r²SCAN run on YGaAlN3 (Cc) finished: volume of the conventional unit cell (Z = 4) = 307.2 Å³